Simulation summary

r2SCAN run on YMgCo4 [F-43m] finished: unit cell volume = 345.8 Å³, number of atoms in the cell = 24, volume per atom = 14.41 Å³
rMS-RPBEl run on Ba2SrNa [F-43m] finished: unit cell volume (16 atoms) = 965.0 Å³
r2SCAN run on Na3Ag5F8 [R-3m] finished: unit cell volume (hexagonal axes, Z = 3) = 663.8 Å³
r2SCAN run on NiPdO2 [R-3m] finished: unit cell volume (hexagonal axes, Z = 3) = 127.9 Å³
PBEsol run on ZrRhAs [F-43m] finished: unit cell volume (Z = 4) = 220.2 Å³
PBE run on rock salt CaO finished: unit cell volume (8 atoms) = 113.3 Å³
PET-MAD-S 1.6+D3(BJ) (machine-learned potential) run on RhF3 [R-3c] finished: unit cell volume (hexagonal axes) = 277.7 Å³, number of atoms in the cell = 24, volume per atom = 11.57 Å³
r2SCAN run on Cu3S2 [P-42_1m] finished: unit cell volume = 153.0 Å³, number of atoms in the cell = 10, volume per atom = 15.30 Å³